Simulation summary

| formula | symmetry | theory | result |
|---|---|---|---|
| BaAuAl2Ge | I4mm | r2SCAN | absolute value of eQV_zz/h at the aluminum nucleus 7.78 MHz; highest NQR transition frequency for Al 2.29 MHz; principal EFG component V$_{zz}$ at the Ge site 0.56 ×10²¹ V/m²; electric field gradient asymmetry η at the germanium nucleus 0.00; absolute value of eQV_zz/h at the germanium nucleus 2.67 MHz; highest NQR transition frequency for Ge 0.444 MHz |
| YScMgZn | P4mm | r2SCAN | absolute value of eQV_zz/h at the zinc nucleus 1.86 MHz; highest NQR transition frequency for Zn 0.559 MHz |
| Ca3La3(BO3)5 | P63mc | r2SCAN | absolute value of eQV_zz/h at the lanthanum nucleus 39.7 MHz; highest NQR transition frequency for La 8.45 MHz |
| Sr$_{2}$SbCl | I4$_{1}$/amd | r²SCAN+rVV10 | absolute value of eQV_zz/h at the antimony nucleus 29.0 MHz; highest NQR transition frequency for Sb 8.69 MHz; principal EFG component V$_{zz}$ at the Cl site 0.35 ×10²¹ V/m²; electric field gradient asymmetry η at the chlorine nucleus 0.00; absolute value of eQV_zz/h at the chlorine nucleus 0.689 MHz; highest NQR transition frequency for Cl 0.344 MHz |